We ran N12 on rhombohedral Ga₅PAs₃Sb (space group R3m) and found that its volume of the unit cell (hexagonal axes) is 693.6 Å³, its number of atoms in the cell is 30 and its volume per atom is 23.12 Å³.

When rhombohedral AgIn₂₇As₂₇I (space group R3) is calculated with HSEsol, the volume of the unit cell (hexagonal axes, Z = 3) is 4633 Å³.

We ran r²SCAN on rhombohedral TlBiTe₂ (space group R-3m) and found that its volume of the unit cell (hexagonal axes) is 860.4 Å³ and its number of formula units Z is 6.

We ran PET-OMAD-S (machine-learned potential) on monoclinic MgZn₂Se₂Te (space group Cm) and found that its volume of the unit cell (Z = 2) is 306.6 Å³.

We ran PET-OMat-S (machine-learned potential) on W4AlS8 (space group F-43m) and found that its volume of the unit cell (Z = 4) is 938.4 Å³.

We ran r2SCAN+rVV10 on orthorhombic SiCO₄ (space group Cmmm) and found that its volume of the unit cell (Z = 2) is 89.32 Å³ and its volume per atom is 7.443 Å³.

We ran r²SCAN on Zr4PdCu3 (space group Cm) and found that its volume of the unit cell (16 atoms) is 284.8 Å³.

We ran r²SCAN on monoclinic LaGaO₃ (space group P2₁/m) and found that its volume of the unit cell is 146.9 Å³ and its number of atoms in the cell is 10.

When tetragonal ScSbSe (space group P4/nmm) is calculated with vdW-DF-cx, the volume of the unit cell (Z = 2) is 140.2 Å³.

When MgZnSe2 (space group P3m1) is calculated with SevenNet-l3i5+D3(BJ) (machine-learned potential), the volume of the unit cell is 97.55 Å³ and the number of formula units Z is 1.

We ran PBEsol on lautite (CuAsS) (space group Pnma) and found that its volume of the unit cell is 232.4 Å³ and its number of atoms in the cell is 12.

We ran PBE+D3(BJ) on orthorhombic NbSnReWS₈ (space group Pmm2) and found that its volume of the unit cell (Z = 1) is 225.8 Å³.

When wurtzite MgS (space group P6₃mc) is calculated with PET-OMat-S (machine-learned potential), the volume of the unit cell (4 atoms) is 92.31 Å³ and the volume per atom is 23.08 Å³.

When CuAuV2O6 (space group R3) is calculated with HSE06, the volume of the unit cell (hexagonal axes) is 354.5 Å³ and the number of formula units Z is 3.

We ran rVV10 on monoclinic C₆Cl₆ (space group P2₁/c) and found that its volume of the unit cell is 430.3 Å³ and its number of formula units Z is 2.

We ran PET-OMat-S (machine-learned potential) on BaSrMgIn (space group F-43m) and found that its volume of the unit cell (Z = 4) is 595.5 Å³ and its volume per atom is 37.22 Å³.

When TlAgMgHgS4 (space group I-4) is calculated with r2SCANh, the volume of the unit cell (Z = 2) is 397.0 Å³ and the volume per atom is 24.81 Å³.

We ran PBE on LaZnPO (space group P4/nmm) and found that its volume of the unit cell (Z = 2) is 146.5 Å³.

We ran PBEsol on tetragonal Pd₅ZnAs (space group P4/mmm) and found that its volume of the unit cell is 105.3 Å³ and its number of atoms in the cell is 7.

When trigonal LiSrRhF₆ (space group P312) is calculated with AM05, the volume of the unit cell is 126.6 Å³, the number of formula units Z is 1 and the volume per atom is 14.06 Å³.

When hexagonal RbMgSb (space group P6₃/mmc) is calculated with r2SCAN+rVV10, the volume of the unit cell is 221.2 Å³ and the number of atoms in the cell is 6.

When hexagonal Zr₃Ti₂NiSb₃ (space group P6₃/mcm) is calculated with r²SCAN, the volume of the unit cell (18 atoms) is 349.2 Å³ and the volume per atom is 19.40 Å³.

We ran PBEsol on monoclinic Nb₃W₄Mo₄ (space group C2/m) and found that its volume of the unit cell (22 atoms) is 351.3 Å³.

We ran SCAN on cubic TaMnFeSn (space group F-43m) and found that its volume of the unit cell is 224.4 Å³ and its number of atoms in the cell is 16.

We ran PBEsol on Ge2InSb3Se8 (space group C222) and found that its volume of the unit cell is 699.5 Å³ and its number of formula units Z is 2.

We ran HSE06 on Li2AcBS4 (space group I-42m) and found that its volume of the unit cell (Z = 2) is 300.5 Å³.

When Ta8Sn (space group I4/mmm) is calculated with HSE06, the volume of the unit cell (18 atoms) is 332.4 Å³.

When orthorhombic WMoRu₅Ag (space group Amm2) is calculated with PET-MAD-S 1.6 (machine-learned potential), the volume of the unit cell (16 atoms) is 228.7 Å³.

We ran r²SCAN on rhombohedral Ho₂Pt₆B (space group R-3m) and found that its volume of the unit cell (hexagonal axes, Z = 3) is 437.1 Å³ and its volume per atom is 16.19 Å³.

We ran r²SCAN on Pd3Se8 (space group P21) and found that its volume of the unit cell (22 atoms) is 571.1 Å³.

We ran r²SCAN on Mo4ZnSnB4 (space group C222) and found that its volume of the unit cell is 516.8 Å³, its number of formula units Z is 4 and its volume per atom is 12.92 Å³.

We ran HSE06 on orthorhombic NbPt₂ (space group Cmcm) and found that its volume of the unit cell (Z = 4) is 192.2 Å³.